Calculated properties

When tetragonal Ge2LaMnPd (I-4m2, tetragonal) is calculated with r2SCAN meta-GGA, the elastic constant (C11) is 174 GPa, the elastic constant (C12) is 53.7 GPa, the elastic constant (C13) is 73.5 GPa, the elastic constant (C33) is 149 GPa, the elastic constant (C44) is 60.1 GPa and the elastic constant (C66) is 47.6 GPa.
We ran r2SCAN meta-GGA on tetragonal Ti2V2Zn (I4/mmm, tetragonal) and found that its elastic constant (C11) is 163 GPa, its elastic constant (C12) is 86.4 GPa, its elastic constant (C13) is 84.9 GPa, its elastic constant (C33) is 156 GPa, its elastic constant (C44) is 56.1 GPa and its elastic constant (C66) is 67.3 GPa.
When monoclinic Ba2F8Pb (Cm, monoclinic) is calculated with r2SCAN meta-GGA, the elastic constant (C11) is 97.4 GPa, the elastic constant (C12) is 48.4 GPa, the elastic constant (C13) is 44.5 GPa, the elastic constant (C22) is 38.8 GPa, the elastic constant (C23) is 39.7 GPa and the elastic constant (C33) is 125 GPa.
When pyroxmangite (MnSiO3) (P-1) is calculated with r2SCAN+U, the elastic constant (C24) is 7.2 GPa, the elastic constant (C25) is -4.9 GPa, the elastic constant (C26) is 3.8 GPa, the elastic constant (C34) is 18.7 GPa, the elastic constant (C35) is 12.4 GPa and the elastic constant (C36) is 1.2 GPa.
We ran r2SCAN meta-GGA on tetragonal IrS2Y3 (I4/mmm, tetragonal) and found that its elastic constant (C11) is 138 GPa, its elastic constant (C12) is 83.7 GPa, its elastic constant (C13) is 52.1 GPa, its elastic constant (C33) is 155 GPa, its elastic constant (C44) is 42.5 GPa and its elastic constant (C66) is 74.6 GPa.
When cubic MnRhRuTa (F-43m, cubic) is calculated with r2SCAN meta-GGA, the elastic constant (C11) is 349 GPa, the elastic constant (C12) is 173 GPa and the elastic constant (C44) is 123 GPa.
We ran r2SCAN meta-GGA on tetragonal AgRhSn4 (I4/mcm, tetragonal) and found that its elastic constant (C11) is 151 GPa, its elastic constant (C12) is 42.0 GPa, its elastic constant (C13) is 55.4 GPa, its elastic constant (C33) is 144 GPa, its elastic constant (C44) is 20.9 GPa and its elastic constant (C66) is 42.7 GPa.
When orthorhombic C8H13NO5S (Cmc21, orthorhombic) is calculated with r2SCAN+rVV10, the elastic constant (C44) is 4.3 GPa, the elastic constant (C55) is 11.0 GPa and the elastic constant (C66) is 0.8 GPa.
When CoPdSb4 (P2/m) is calculated with r2SCAN meta-GGA, the elastic constant (C46) is -10.6 GPa.
When tetragonal CoGeNd (P4/nmm, tetragonal) is calculated with r2SCAN meta-GGA, the elastic constant (C11) is 158 GPa, the elastic constant (C12) is 23.7 GPa, the elastic constant (C13) is 49.9 GPa, the elastic constant (C33) is 122 GPa, the elastic constant (C44) is 32.1 GPa and the elastic constant (C66) is 67.7 GPa.
We ran r2SCAN meta-GGA on rhombohedral In2La6RhRu (R-3, rhombohedral) and found that its elastic constant (C11) is 73.9 GPa, its elastic constant (C12) is 44.9 GPa and its elastic constant (C13) is 39.6 GPa.
We ran r2SCAN meta-GGA on MnCo4Ge6 (I-42m) and found that its elastic constant (C11) is 264 GPa, its elastic constant (C12) is 78.5 GPa, its elastic constant (C13) is 90.3 GPa, its elastic constant (C33) is 267 GPa, its elastic constant (C44) is 85.0 GPa and its elastic constant (C66) is 36.4 GPa.